According to GFN1-xTB (tight binding), B3PN2 [Imm2] has a CBM effective mass of 0.65 m_0.